Calculated properties

orthorhombic MnPdRhS4 (Imma, No. 74) | r2SCAN meta-GGA (remark: metallic, and in good metals electrons carry most of the heat) | bulk over shear modulus: 4.03 | longitudinal sound speed: 5.07 km/s | transverse sound speed: 2.19 km/s | mean sound speed: 2.47 km/s | Debye temperature: 284 K | minimum lattice thermal conductivity: 0.78 W/(m K)
trigonal Cr4Zn2CN (P-3m1, No. 164) | r2SCAN meta-GGA (remark: metallic, and in good metals electrons carry most of the heat) | bulk over shear modulus: 1.32 | longitudinal sound speed: 6.46 km/s | transverse sound speed: 3.97 km/s | mean sound speed: 4.38 km/s | Debye temperature: 577 K | minimum lattice thermal conductivity: 1.6 W/(m K)
orthorhombic SrRhPdAl5 (Imm2, No. 44) | r2SCAN meta-GGA (remark: metallic, and in good metals electrons carry most of the heat) | bulk over shear modulus: 1.91 | longitudinal sound speed: 5.34 km/s | transverse sound speed: 2.97 km/s | mean sound speed: 3.30 km/s | Debye temperature: 370 K | minimum lattice thermal conductivity: 0.89 W/(m K)
rhombohedral Ba2Pd6SiB (R-3m, No. 166) | r2SCAN meta-GGA (remark: metallic, and in good metals electrons carry most of the heat) | bulk over shear modulus: 5.69 | longitudinal sound speed: 3.91 km/s | transverse sound speed: 1.47 km/s | mean sound speed: 1.67 km/s | Debye temperature: 186 K | minimum lattice thermal conductivity: 0.53 W/(m K)